According to r2SCAN, the (010) surface of La2NiSb (space group Pnma) (6.7 Å film) has an average DOS within approximately ±0.2 eV of the Fermi level of 0.809 states/eV per atom. According to r2SCAN, SrCa3Zn(010) surface (space group Cm, No. 8) (thickness t = 4.1 Å) (remark: doubtful) has an average DOS within approximately ±0.2 eV of the Fermi level of 1.016 states/eV per atom.